Simulation summary

Calculations on Sn5Te7 (P-3m1, #164) with r2SCAN+rVV10 yield an E_hull of 0.0 meV/atom, a cohesive energy of 3.15 eV atom⁻¹, a DOS at the Fermi level of 0.48 per eV per atom, a bare Sommerfeld coefficient of 13.7 mJ/(mol K²), a ρ_calc of 6.49 g/cc and an E_form (SOC) of -0.240 eV atom⁻¹.

Calculations on Sr2RhPdAl4 (Amm2, #38) with DFT (r2SCAN) yield an E_hull of 13 meV/atom, a cohesive energy of 4.11 eV atom⁻¹, a DOS at the Fermi level of 0.44 per eV per atom, a bare Sommerfeld coefficient of 8.32 mJ/(mol K²) and a ρ_calc of 4.58 g/cc.

With DFT (r2SCAN), we obtain for HfTiN (Pmn21, #31) an E_hull of 50 meV/atom, a cohesive energy of 6.64 eV atom⁻¹, a DOS at the Fermi level of 0.44 per eV per atom, a bare Sommerfeld coefficient of 3.09 mJ/(mol K²), a ρ_calc of 9.62 g/cc and an E_form (SOC) of -1.364 eV atom⁻¹.

With DFT (r2SCAN), we obtain for Ti2Si2AsSe (P4mm, #99) an E_hull of 43 meV/atom, a cohesive energy of 4.80 eV atom⁻¹, a DOS at the Fermi level of 0.34 per eV per atom, a bare Sommerfeld coefficient of 4.80 mJ/(mol K²) and a ρ_calc of 5.32 g/cc.

Calculations on Sc5Co2Pt (I4/mcm, #140) with DFT (r2SCAN) yield an E_hull of 48 meV/atom, a cohesive energy of 4.90 eV atom⁻¹, a DOS at the Fermi level of 0.74 per eV per atom, a bare Sommerfeld coefficient of 13.92 mJ/(mol K²), a ρ_calc of 5.99 g/cc and an E_form (SOC) of -0.493 eV atom⁻¹.

Calculations on Ti3NbO8 (P2/m, #10) with r2SCAN+U yield an E_hull of 17 meV/atom, a DOS at the Fermi level of 0.32 per eV per atom, a bare Sommerfeld coefficient of 9.1 mJ/(mol K²) and a ρ_calc of 4.67 g/cc.

With DFT (r2SCAN), we obtain for YCu6Au6 (Immm) an E_hull of 0.0 meV/atom, a cohesive energy of 3.96 eV atom⁻¹, a DOS at the Fermi level of 0.32 per eV per atom, a bare Sommerfeld coefficient of 9.8 mJ/(mol K²), a ρ_calc of 13.55 g/cc and an E_form (SOC) of -0.274 eV atom⁻¹.

Calculations on Sr2In7Sn (P-4m2) with DFT (r2SCAN) yield an E_hull of 26 meV/atom, a cohesive energy of 2.74 eV atom⁻¹, a DOS at the Fermi level of 0.25 per eV per atom, a bare Sommerfeld coefficient of 6.0 mJ/(mol K²), a ρ_calc of 6.13 g/cc and an E_form (SOC) of -0.380 eV atom⁻¹.